Cr4FeMgO8 (F-43m) / r²SCAN+U / calculated density 4.71 g/cm^3 / E_hull (compound itself excluded from the hull) 2 meV atom⁻¹